Simulation summary

TiTa5Al2 intermetallic in P-4m2, #115 was studied in DFT-HSE06, where its unit cell volume (8 atoms) equals 137.8 Å³.